Formula, Space group, Case, expt., Method, Remark, Result
Mg2NiCu3, "R-3m, No. 166", -, -, DFT-PBEsol, -, calculated band gap 0.00 eV
SrGe2, Pnma, "(101) surface, ending in SrGe2 over Ge", -, DFT-r2SCAN, -, tensile surface stress averaged over directions 0.4 N/m
CaLaAuSi3, "Fmmm, No. 69", -, -, DFT-r2SCAN, -, "electrons per atom (filled shells, La 5d) 2.3; band centre from the Fermi level (filled shells, La 5d) -2.61 eV; electrons per atom (filled shells, La 4f) 0.2; band centre from the Fermi level (filled shells, La 4f) -2.17 eV; electrons per atom (filled shells, Au 5d) 9.6; band centre from the Fermi level (filled shells, Au 5d) -5.80 eV"
Pt5Au, "P4/mmm, No. 123", at a pressure of 10 GPa, -, DFT-PBEsol, -, lowest optical phonon at the zone centre (negative if imaginary) 54.29 cm⁻¹
CdMnSn, "P4/nmm, No. 129", -, -, r²SCAN+rVV10, not the ground state, energy of formation -0.02 eV/atom
Li4Br2IClF4, "Amm2, No. 38", -, -, DD-PBE0, -, calculated smallest direct gap 3.785 eV
ZrVP, "Pnma, No. 62", -, -, DFT-r2SCAN, -, unscreened plasma energy of free electrons 2.77 eV; least unscreened plasma energy over polarisations 2.62 eV; lowest plasmon 20.14 eV; sunlight absorbed by an opaque piece 43 %; daylight through a 10 nm film 23 %; width of hyperbolic range 0.00 eV
CsClO4, P4/n, -, "CsClO4 (phase not stated): density = 3.327 g/cm³ (277 K, orthorhombic)", DFT-r2SCAN, -, density 3.53 g/cm³; cohesive energy 2.96 eV/atom